DFT results

compound; symmetry; theory; net moment per formula unit [μB]
LiCoPd2Be2; P4/mmm; r2SCAN meta-GGA; 0.00
Ba₅V₄O₁₅; P3̄m1, No. 164; r2SCAN meta-GGA; 0.00